DFT results

- Na2NiSnTe4 in I-4: GGA-PBEsol lowest zone-center optical phonon frequency (negative if imaginary) -42.01 1/cm
- La2RuCuZn4 in Amm2: GGA-PBEsol lowest zone-center optical phonon frequency (negative if imaginary) 70.11 1/cm, e-ph coupling constant 0.637, electronic mean free path ℓ at 300 K 3.039 nm
- BaPtZn in P63/mmc, -1% [11-20] uniaxial strain: HSE lowest zone-center optical phonon frequency (negative if imaginary) 48.06 1/cm
- Na2NiZnO4 in P2/m, -2.4% uniaxial strain along [100]: HSE lowest zone-center optical phonon frequency (negative if imaginary) 147.8 1/cm
- RaMgPH in P3m1, +0.5% biaxial strain in the (0001) plane: GGA-PBEsol lowest zone-center optical phonon frequency (negative if imaginary) 124.7 1/cm, average ε_∞ 7.994, mean long-wavelength refractive index 2.827, birefringence (n_e − n_o) -0.086
- Ba2LaFeO6 in Fm-3m: r²SCAN (remark: not the ground state; doubtful: two programs disagree under PBEsol) lowest zone-center optical phonon frequency (negative if imaginary) 51.51 1/cm
- Sc2GaP in Cmcm, (001) biaxial strain, ε = +1%: r²SCAN lowest zone-center optical phonon frequency (negative if imaginary) 80.56 1/cm
- Ca2ScSe3 in Immm: rVV10 lowest zone-center optical phonon frequency (negative if imaginary) 103.0 1/cm
- Hf5In2Sn in I4/mmm: SevenNet-l3i5 (machine-learned potential) lowest zone-center optical phonon frequency (negative if imaginary) 64.22 1/cm
- Y3Ru2Sn in P4/mmm: HSE lowest zone-center optical phonon frequency (negative if imaginary) 73.13 1/cm
- SrClI in P4/nmm: r2SCAN+D3(BJ) lowest zone-center optical phonon frequency (negative if imaginary) 60.75 1/cm, average ε_∞ 3.692, mean long-wavelength refractive index 1.921, birefringence (n_e − n_o) -0.010
- Ca3Hg2Ga in P4/mmm, lattice parameters set to Ca3Ag2Ga values: GGA-PBEsol lowest zone-center optical phonon frequency (negative if imaginary) 52.62 1/cm
- Y2Co2CSi2 in C2/m, under an applied pressure of 1.5 GPa: GGA-PBEsol lowest zone-center optical phonon frequency (negative if imaginary) 154.8 1/cm
- Sc2ZrIn in P4/mmm: GGA-PBEsol lowest zone-center optical phonon frequency (negative if imaginary) 107.2 1/cm
- BaFeAsO6 in P312, lattice parameters set to BaRuAsO6 values: r²SCAN lowest zone-center optical phonon frequency (negative if imaginary) 86.48 1/cm
- Be2Si2PSb3 in C2: r²SCAN lowest zone-center optical phonon frequency (negative if imaginary) 96.49 1/cm